First-principles data

Zr5Nb9C4 (P4mm) by r2SCAN => magnetic moment 0.00 μB per formula unit
CdHg2Gd (Fm-3m) by r2SCAN => magnetic moment 0.00 μB/formula unit